Computed values

At the r2SCAN+SOC level, positive charge carriers (holes) in Y₃In₃TiS₈ in R3̄m (remark: The undoped crystal's own electrons and holes change the coefficient by 10 μV/K or more up to 10¹⁹ per cm³ at 300 K, up to 10¹⁹ at 600 K and up to 10²⁰ at 900 K, and the second set's often at heavier doping and lower temperature too. Those values hang on the gap, and on giving electrons and holes the same relaxation time. r2SCAN usually makes a gap too narrow. HSE06 gives these bands a gap of 0.30 eV) shows a (S²σ/τ)_max at T = 300 K of 2.5 ×10¹⁰ W/(m K² s), a (S²σ/τ)_max at T = 600 K of 6.9 ×10¹⁰ W/(m K² s) and a (S²σ/τ)_max at T = 900 K of 16 ×10¹⁰ W/(m K² s).
At the rVV10 level, SnMo₂Se₈ in P3̄m1 (remark: without LO-TO splitting) shows a highest optical phonon frequency at Γ of 314 1/cm.
At the hybrid DFT (HSE06) level, Mo5Cu in P4/mmm shows an electronic density of states near the Fermi level (within about 0.2 eV) of 0.580 states/eV per atom.
According to LAK, Hf₆SiBi₂ in P31m has an electronic density of states near the Fermi level (within about 0.4 eV) of 0.496 states/eV per atom.